DFT results

- tetragonal MoCoPd2 in P4/mmm, #123: r2SCAN density of states within about 0.2 eV of the Fermi level 1.229 states/eV per atom, mean Fermi velocity 2.621 10⁵ m/s, spin polarisation near the Fermi level 21.75 %, largest spin moment on one atom 1.624 μB
- monoclinic Ag2Ga2SeS3 in C2, #5, point defect N(Se), defect formation energy minimized over growth conditions: r2SCAN with HSE06 band edges formation energy with Fermi level at valence band top (charge +1) 3.74 eV, formation energy with Fermi level at valence band top (charge 0) 2.92 eV, formation energy with Fermi level at valence band top (charge -1) 3.50 eV
- BaAu4In2Al in R-3m: r2SCAN field gradient Vzz (Ba) -2.87 ×10²¹ V/m², field gradient's asymmetry (Ba) 0.00, quadrupole coupling size (Ba) 16.4 MHz, highest NQR line (Ba) 8.18 MHz, field gradient Vzz (In) 5.40 ×10²¹ V/m², field gradient's asymmetry (In) 0.00
- BaAlBi2 in P4/nmm: r2SCAN+rVV10 electrons per atom (filled shells, Ba 5p) 6.0, band centre from the Fermi level (filled shells, Ba 5p) -13.83 eV, electrons per atom (filled shells, Al 3p) 2.1, electrons per atom (filled shells, Bi 6s) 1.8, band centre from the Fermi level (filled shells, Bi 6s) -10.57 eV, electrons per atom (filled shells, Bi 6p) 3.8
- BaAg2GeS4 in I-42m: r2SCAN mean electron effective mass 0.24 electron masses
- tetragonal Sr3O(CO4) in I4/mcm, #140: HSE06 electronic permittivity 3.23, refractive index 1.80, birefringence 0.006, reflectance below the gap 0.081, electronic polarisability 11.8 Å³ per formula unit
- hexagonal LaNi4Au in P-6m2, #187: r2SCAN magnetisation 0.16 T, spin polarisation at Fermi level -53 %
- tetragonal Th4AmO10 in I4/mmm, #139: r2SCAN width of hyperbolic range 0.13 eV, mean interband ε2 from 800 to 2500 nm 0.55
- orthorhombic AgPtSbS3 in P212121, #19: r2SCAN field gradient Vzz (Ag) -5.54 ×10²¹ V/m², field gradient's asymmetry (Ag) 0.79, field gradient Vzz (Sb) -27.6 ×10²¹ V/m², field gradient's asymmetry (Sb) 0.52, quadrupole coupling size (Sb) 363 MHz, highest NQR line (Sb) 104 MHz
- Sr4GaAl3 in Pmm2: r2SCAN shear modulus 17.5 GPa, Young's modulus 44.2 GPa, Poisson ratio 0.26, density 3.14 g/cm³, hydrostatic bulk modulus 30.2 GPa, universal anisotropy index 1.1
- cubic CrNiRuAl in F-43m, #216: r2SCAN magnetisation 0.69 T, spin polarisation at Fermi level 100 %
- tetragonal Zr4AlGe7 in I-4m2, #119: r2SCAN (remark: metallic, and in good metals electrons carry most of the heat) bulk over shear modulus 1.41, longitudinal sound speed 5.77 km/s, transverse sound speed 3.48 km/s, mean sound speed 3.85 km/s, Debye temperature 436 K, minimum lattice thermal conductivity 1.0 W/(m K)